Simulation summary

Formula  Symmetry  Functional  Remark  Result
Lu2Pd2Si  No. 71  PET-OMAD-S (machine-learned potential)  -  unit cell volume (Z = 2) 188.0 Å³
Ca2ScTaO6  No. 87  MACE-MPA-0 (machine-learned potential)  -  conventional cell volume 254.7 Å³; number of atoms in the cell 20; volume per atom 12.74 Å³
CaPdBi  Pnma  r²SCAN+rVV10  -  unit cell volume (Z = 4) 285.2 Å³; volume per atom 23.77 Å³
POCl3  No. 31  rev-vdW-DF2  doubtful: two programs disagree under rev-vdW-DF2  cell volume V 277.4 Å³; number of formula units Z 2
Mg2AlB6  No. 166  PET-OMAD-S (machine-learned potential)  -  unit cell volume (hexagonal axes) 244.2 Å³; number of atoms in the cell 27
BeNi  No. 221  DFT (PBE)  -  unit-cell volume (2 atoms) 17.80 Å³; volume per atom 8.900 Å³
HfS2  P63mc  DFT-LDA  -  cell volume (Z = 2) 126.3 Å³
Cu3AuAg6  C2  MACE-MPA-0 (machine-learned potential)  -  volume of the conventional unit cell (20 atoms) 327.1 Å³
PdNiGe2  No. 26  PET-OMat-S (machine-learned potential)  -  volume of the unit cell (Z = 2) 120.9 Å³
Hg2Zn2SeSTe2  No. 156  DFT (PBEsol)  -  unit cell volume 219.6 Å³; number of formula units Z 1
GdInAl3  No. 107  HSE03  not the ground state  unit cell volume 217.0 Å³; number of formula units Z 2
CsCaTlF4  No. 107  r2SCAN meta-GGA  -  cell volume V 285.1 Å³; number of formula units Z 2
TiZr2Mo  No. 225  r2SCAN meta-GGA  -  unit cell volume (16 atoms) 309.2 Å³
Mg3Pb3Se5Te  No. 156  r2SCAN meta-GGA  -  cell volume V 394.5 Å³; number of atoms in the cell 12
RhPtAl2  No. 139  mBEEF  -  unit-cell volume (Z = 2) 107.9 Å³
L10 titanium monoaluminide  -  DFT (PBEsol)  -  unit cell volume 31.56 Å³; number of formula units Z 1
Rb2NaRhBr6  No. 164  r²SCAN+D3(BJ)  -  cell volume 315.6 Å³; number of atoms in the cell 10
Y2SnSe4  No. 166  r²SCAN+rVV10  -  cell volume (hexagonal axes) 591.8 Å³; number of formula units Z 3; volume per atom 28.18 Å³
LaRu2Si2  No. 139  r2SCAN meta-GGA  -  unit-cell volume (10 atoms) 178.8 Å³
BiInS3  No. 36  r²SCAN+D3(BJ)  -  volume of the unit cell 534.6 Å³; number of formula units Z 4
antiperovskite Sc3InN  -  r²SCAN+D3(BJ)  -  unit cell volume 87.02 Å³; number of formula units Z 1; volume per atom 17.40 Å³
Ba2SnPbRh2Ge4  No. 38  DFT (PBEsol)  -  unit-cell volume (20 atoms) 454.8 Å³
Rb2HOCl  No. 11  SevenNet-0+D3(BJ) (machine-learned potential)  -  unit cell volume (Z = 2) 241.4 Å³
KLiZnGeAs4  No. 82  r²SCAN+rVV10  -  unit-cell volume (Z = 2) 416.3 Å³
Ba2Sr2PbGeS8  No. 6  r2SCAN meta-GGA  -  volume of the unit cell 394.4 Å³; number of atoms in the cell 14
LiMgCuSn  No. 216  HSE06 hybrid DFT  -  conventional cell volume (Z = 4) 267.7 Å³
Ba3YB9O18  P63/m  r2SCAN meta-GGA  -  cell volume V (62 atoms) 760.1 Å³; volume per atom 12.26 Å³
Bi5Cu4S10  No. 12  r2SCAN meta-GGA  -  volume of the unit cell 837.1 Å³; number of formula units Z 2
PrAlO3  R-3c  r2SCAN meta-GGA  -  cell volume V (hexagonal axes) 318.1 Å³; number of atoms in the cell 30
Ti6PtAg  Pm-3  mBEEF  -  unit cell volume 128.5 Å³; number of atoms in the cell 8; volume per atom 16.06 Å³
CsRb2KS2  No. 115  DFT (PBEsol)  -  conventional cell volume 227.2 Å³; number of atoms in the cell 6
HfZrTa2S8  P2/m  PBE+D3(BJ)  -  unit-cell volume 238.1 Å³; number of atoms in the cell 12